Calculated properties

With r²SCAN, we obtain for yttrium hypocarbide (Y₂C) (R3̄m, No. 166) (under uniaxial strain of +3% in the [0001] direction) a lowest zone-center optical phonon frequency (negative if imaginary) of 128.4 1/cm.